{"compound": "Ba1 Bi1 Pt1", "space_group": "P-6m2", "method": "r2SCAN+rVV10", "bulk resistivity times mean free path along the axis where the product is largest [×10⁻¹⁶ Ω m²]": 32.7}
{"compound": "Sr3Fe2RuO9", "space_group": "P-3m1", "method": "r²SCAN", "first-neighbor distance r(Fe–O) [angstrom]": 1.92, "first-neighbor distance r(Ru–O) [angstrom]": 1.94, "first-neighbor distance r(Sr–O) [angstrom]": 2.74}
{"compound": "Ir1 O4 Ta1", "space_group": "I41md", "method": "r2SCAN+SOC", "remark": "The undoped crystal's own electrons and holes change the coefficient by 10 μV/K or more up to 10¹⁸ per cm³ at 900 K, and the second set's often at heavier doping and lower temperature too. Those values hang on the gap, and on giving electrons and holes the same relaxation time. r2SCAN usually makes a gap too narrow. HSE06 gives these bands a gap of 2.34 eV", "undoped a-axis Seebeck coefficient at 600 K [uV/K]": -85, "undoped a-axis Seebeck coefficient at 900 K [uV/K]": -117, "thermoelectric power of the undoped crystal parallel to the c axis at 900 K [uV/K]": -58}
{"compound": "Cd1 Mg1 S2", "space_group": "R3m", "method": "HSE06", "ε_∞": 4.40, "optical refractive index": 2.10, "optical anisotropy Δn": 0.007, "reflectance R (hν < E_g)": 0.126, "electronic polarizability α_e [Å³ per formula unit]": 12.2}
{"compound": "Tl2VF6", "space_group": "Fm-3m", "system": "+1.6% uniaxial strain along [111], other dimensions held", "method": "optB88-vdW", "magnetic moment per atom [μB/atom]": 0.11}
{"compound": "Rb3Pb2MnF9", "space_group": "P-3m1", "method": "HSE06", "computed band gap E_g [eV]": 4.23}
{"compound": "GaAs(110) on top of cubic PbTiO3(110)", "method": "r2SCAN+rVV10 with HSE06 band edges", "hole barrier from GaAs into PbTiO3 [eV]": 2.26, "electron barrier from PbTiO3 into GaAs [eV]": 0.86}
{"compound": "α-Ta2C", "method": "PBEsol", "remark": "doubtful", "⟨v_F⟩ [10⁵ m/s]": 4.086}